DFT results

Crystal, Symmetry, Method, Mean static permittivity, Mean polar phonon [meV], Mean phonon [meV], lab value
Cd4Te3Se, "P-43m, cubic", DFT-r2SCAN, 10.5, 22, 13, -
BaGa2Se4, "Cccm, orthorhombic", DFT-r2SCAN, 9.1, 23, 18, -
chalcopyrite-type ZnGeP2, -, DFT-r2SCAN, 12.2, 46, 30, static permittivity 11.48 (chalcopyrite)